BiAgF7 in Imma, No. 74, bands: r2scan, kelvin: 600 | r2SCAN+DMFT on the frontier bands at 600 K, paramagnetic | E_g from paramagnetic frontier-band DMFT 3.0 eV | long-lived local moment along one axis from paramagnetic DMFT on the frontier bands 1 μB